Calculated properties

compound  symmetry  theory  remark  net moment per formula unit [μB]
AgCd3Cl8  C2/m  r2SCAN+rVV10  -  0.00
Ba3Bi4  P213  r2SCAN+rVV10  -  0.00
RbIrPO6  P312  PBEsol+SOC  another spin order may be lower  0.85
Sc2MnFeSi2C  Cm  DFT-r2SCAN  -  0.00
Li2ZrSiO5  P4/nmm  r2SCAN+D4  -  0.00
UFe4B  P6/mmm  DFT (LDA)  doubtful; another spin order may be lower  1.96
Cs2CuSb  Cmcm  DFT-HSE06  -  0.00
Ni2SbTe2  P63/mmc  DFT-r2SCAN  -  0.00